Computed values

At the r2SCAN+rVV10 level, EuSn3I8 (R-3m) shows a magnitude of the spin contribution to the europium magnetic moment in the presence of SOC of 6.89 Bohr magnetons and a total spin moment M_spin with spin–orbit coupling (SOC) of 6.98 μB per formula unit.

At the DFT-r2SCAN level, SrYbSi4N7 (P63mc) shows a magnitude of the spin contribution to the ytterbium magnetic moment in the presence of SOC of 0.84 Bohr magnetons and a total spin moment M_spin with spin–orbit coupling (SOC) of 0.91 μB per formula unit.